Q: What does r2SCAN+rVV10 with HSE06 band edges give for BaIn$_2$Se$_4$ [Fddd]?
A: The p-type pinning level above the valence band edge is 0.09 eV and the n-type doping limit (E$_{CBM}$ − E$_F$) is 0.00 eV.

Q: What does r2SCAN with HSE06 band edges give for CuPt-ordered GaAlAs$_2$ [R3m]?
A: The p-type pinning level above the valence band edge is -0.52 eV and the n-type doping limit (E$_{CBM}$ − E$_F$) is -0.33 eV.